Calculated properties

When CrVO4-type InVO4 is calculated with vdW-DF2, the conventional cell volume (24 atoms) is 351.6 Å³.
We ran PBE+U on orthorhombic sodium silver chromium oxide (NaAgCrO3) (Fddd) and found that its conventional cell volume (96 atoms) is 1109 Å³.